First-principles data

DFT (r2SCAN) gives rhombohedral MoTi3C4 (space group #166) a shear modulus of 210 GPa and a Young's modulus of 508 GPa.

r2SCAN+U gives monoclinic FeVP2O8 (space group #11) a shear modulus of 54.0 GPa, a Young's modulus of 127 GPa, a Poisson ratio of 0.17, a density of 3.54 g/cm³, a hydrostatic bulk modulus of 62.9 GPa and a universal anisotropy index of 0.35.

r2SCAN+rVV10 predicts that orthorhombic Be2CdSe3 (space group #43) has a shear modulus of 35 GPa and a Young's modulus of 90 GPa.

DFT (r2SCAN) predicts that trigonal Al2YbGe2 (space group #164) has a shear modulus of 44.3 GPa, a Young's modulus of 109 GPa, a Poisson ratio of 0.23, a density of 5.94 g/cm³, a hydrostatic bulk modulus of 67.3 GPa and a universal anisotropy index of 0.25.

DFT (r2SCAN) predicts that orthorhombic Zn6HfMg (space group #38) has a shear modulus of 45.5 GPa, a Young's modulus of 117 GPa, a Poisson ratio of 0.29, a density of 7.84 g/cm³, a hydrostatic bulk modulus of 92.6 GPa and a universal anisotropy index of 0.85.

r2SCAN+U gives cubic MoCa3O6 (space group #206) a shear modulus of 60 GPa and a Young's modulus of 154 GPa.

DFT (r2SCAN) predicts that orthorhombic Ag3Ca7N2 (space group #65) has a shear modulus of 22.2 GPa, a Young's modulus of 57.4 GPa, a Poisson ratio of 0.29, a density of 3.72 g/cm³, a hydrostatic bulk modulus of 45.9 GPa and a universal anisotropy index of 0.52.

r2SCAN+rVV10 predicts that Ba2AlBiAs (space group P21/m) has a shear modulus of 13.3 GPa, a Young's modulus of 34.1 GPa, a Poisson ratio of 0.28, a density of 5.37 g/cm³, a hydrostatic bulk modulus of 25.2 GPa and a universal anisotropy index of 0.48.